First-principles data

Mo2O5 [#12] / r²SCAN+U / unit cell volume: 416.6 Å³ / number of formula units Z: 4
Ca2UH8 [#71] / r²SCAN / unit cell volume: 219.8 Å³ / number of atoms in the cell: 22
NbFe3Al2 [#12] / r²SCAN / unit cell volume (Z = 4): 317.0 Å³ / volume per atom: 13.21 Å³
CsNaLiTaS4 [#82] / SCAN0 / unit cell volume: 438.1 Å³ / number of formula units Z: 2 / volume per atom: 27.38 Å³
TlIn5Se8 [C2/m] / r²SCAN+rVV10 / unit cell volume: 752.6 Å³ / number of formula units Z: 2
Sr8RuPtO12 [#148] / MACE-MPA-0 (machine-learned potential) / unit cell volume (hexagonal axes): 1011 Å³ / number of atoms in the cell: 66
O3-KCrS2 / CHGNet 0.3.0 (machine-learned potential) / unit cell volume (hexagonal axes, 12 atoms): 251.6 Å³
ZrMoGe [#62] / r²SCAN+SOC / unit cell volume: 209.6 Å³ / number of formula units Z: 4 / volume per atom: 17.47 Å³
MgBe6N4 [#164] / r²SCAN / unit cell volume: 83.27 Å³ / number of atoms in the cell: 11
Li2SnO3 [#36] / rigid-ion Morse (force field) / unit cell volume: 285.2 Å³ / number of formula units Z: 4
ZrTc2Sn [#225] / GGA-PBE / unit cell volume (Z = 4): 279.0 Å³
cubic perovskite BaNbO3 [Pm-3m] / r²SCAN / unit cell volume: 68.88 Å³ / number of atoms in the cell: 5
PtAu2Al [#119] / r²SCAN / unit cell volume: 127.7 Å³ / number of atoms in the cell: 8
NbO2Br [#40] / r²SCAN+rVV10 / unit cell volume: 277.1 Å³ / number of atoms in the cell: 16
RaAgO2 [#123] / r²SCAN / unit cell volume (Z = 1): 71.40 Å³
Rh3Ni4 [#12] / GGA-PBEsol / unit cell volume (14 atoms): 164.9 Å³ / volume per atom: 11.78 Å³
Cu2MgSiTe4 [#111] / r²SCAN+rVV10 / unit cell volume: 219.2 Å³ / number of formula units Z: 1
β-Ag2Se / GGA-PBE / unit cell volume (12 atoms): 246.6 Å³
PtN2O2 [R-3m] / rev-vdW-DF2 / unit cell volume (hexagonal axes): 205.8 Å³ / number of formula units Z: 3 / volume per atom: 13.72 Å³
ScZnCoGa [#216] / WC / unit cell volume: 227.0 Å³ / number of atoms in the cell: 16
In3Al2P4As [#44] / r²SCAN / unit cell volume: 478.9 Å³ / number of atoms in the cell: 20
Fe3Co [#10] / r²SCAN / unit cell volume (4 atoms): 45.88 Å³
NdTaO4 [#14] / r²SCAN+rVV10 / unit cell volume (24 atoms): 314.6 Å³
ScInGa2O6 [P-3m1] / GGA-PBE / unit cell volume (10 atoms): 117.7 Å³ / volume per atom: 11.77 Å³